| compound | symmetry | functional | result |
|---|---|---|---|
| Cd2AuZn3 intermetallic | R-3m | SevenNet-l3i5 (machine-learned potential) | conventional cell volume (hexagonal axes) 321.5 Å³; number of formula units Z 3 |
| potassium gallium germanide KGa3Ge | I4mm | r2SCAN+rVV10 | conventional cell volume (10 atoms) 213.1 Å³ |
| La5PSb4 | I4/mmm | r2SCAN+D4 | conventional cell volume (20 atoms) 671.5 Å³ |
| LaAuTe2 | Pbcm | r2SCAN+rVV10 | conventional cell volume (16 atoms) 466.7 Å³ |
| Ti4C2GeSn | P-6m2 | PET-OMat-S (machine-learned potential) | conventional cell volume 113.9 Å³; number of formula units Z 1 |
| Mg6SeTe5 | R3 | DFT-PBEsol | conventional cell volume (hexagonal axes, Z = 3) 1153 Å³; volume per atom 32.04 Å³ |
| zirconium tantalum niobium nitride ZrTaNb5N7 | Cm | MACE-MPA-0 (machine-learned potential) | conventional cell volume (28 atoms) 316.5 Å³; volume per atom 11.30 Å³ |
| Na3MgSbS | P4/nmm | r2SCAN+rVV10 | conventional cell volume 306.5 Å³; number of formula units Z 2 |